S3 Sb1 Y1 (space group P21/m, No. 11), N_{S} center, 2e site at (0.46, 0.25, 0.33), most favorable growth conditions for the defect | r2SCAN+rVV10 with HSE06 band edges | ΔE_f(q = +3) with the Fermi energy at the VBM: 3.30 eV | ΔE_f(q = +2) with the Fermi energy at the VBM: 2.35 eV | ΔE_f(q = +1) with the Fermi energy at the VBM: 2.48 eV | ΔE_f(q = -1) with the Fermi energy at the VBM: 3.08 eV
delafossite CuScO2 (space group R-3m), Co on Sc's site, in the growth that favours it most | r2SCAN with HSE06 band edges | ΔE_f(q = +1) with the Fermi energy at the VBM: 1.33 eV | ΔE_f(q = 0) with the Fermi energy at the VBM: 0.79 eV | ΔE_f(q = -1) with the Fermi energy at the VBM: 1.97 eV | ΔE_f(q = -2) with the Fermi energy at the VBM: 5.25 eV
cadmium tetraphosphide (space group P21/c, No. 14), N_{P} center, 4e site at (0.26, 0.21, 0.75), most favorable growth conditions for the defect | r2SCAN with HSE06 band edges | ΔE_f(q = 0) with the Fermi energy at the VBM: 1.29 eV | ΔE_f(q = -2) with the Fermi energy at the VBM: 3.74 eV
Bi1 Cs5 Mo4 O16 (space group C2/c, No. 15), H_{i} center, in the growth limit that most favours this defect | r2SCAN with HSE06 band edges | ΔE_f(q = +1) with the Fermi energy at the VBM: -2.05 eV | ΔE_f(q = 0) with the Fermi energy at the VBM: 1.01 eV | ΔE_f(q = -1) with the Fermi energy at the VBM: 5.29 eV